compound, symmetry, theory, result
scandium silver carbide (Sc2AgC), "R-3m, rhombohedral", r2SCAN, ρλ product along the least favorable axis 31.1 ×10⁻¹⁶ Ω m²; spin polarization of the current 2 %
Mg2Rh3Si, Cmmm, r2SCAN, ρλ product along the least favorable axis 21.0 ×10⁻¹⁶ Ω m²
W-Mo compound W5Mo4, "C2/m, monoclinic", r2SCAN, ρλ product along the least favorable axis 8.87 ×10⁻¹⁶ Ω m²
Ag-Au compound Ag4Au5, "I4/mmm, tetragonal", r2SCAN, ρλ product along the least favorable axis 11.8 ×10⁻¹⁶ Ω m²
V5Ge2Si, "I4/mcm, tetragonal", r2SCAN, ρλ product along the least favorable axis 51.8 ×10⁻¹⁶ Ω m²
Nb-Cu-In compound Nb2CuIn, "P4/mmm, tetragonal", r2SCAN, ρλ product along the least favorable axis 17.5 ×10⁻¹⁶ Ω m²
V3Fe5B2, P4/mbm, r2SCAN, ρλ product along the least favorable axis 69.9 ×10⁻¹⁶ Ω m²; spin polarization of the current 50 %
nickel cobalt telluride (Ni5CoTe12), "C2/m, monoclinic", r2SCAN+rVV10, ρλ product along the least favorable axis 33.9 ×10⁻¹⁶ Ω m²
HfCo2SiC, "Cmcm, orthorhombic", r2SCAN, ρλ product along the least favorable axis 53.8 ×10⁻¹⁶ Ω m²
La-Ag-Al compound La8Ag2Al, "C2/m, monoclinic", r2SCAN, ρλ product along the least favorable axis 29.3 ×10⁻¹⁶ Ω m²
V8Ga2C3N3, P-3m1, r2SCAN, ρλ product along the least favorable axis 307 ×10⁻¹⁶ Ω m²
InGa3Sn3, R-3, r2SCAN, ρλ product along the least favorable axis 14.7 ×10⁻¹⁶ Ω m²